First-principles data

Task: estimate the PBEsol result for MgLi2SiS2Se2 [C2].
Answer: mean distance from the Li site to its 4 nearest neighbours 2.446 Å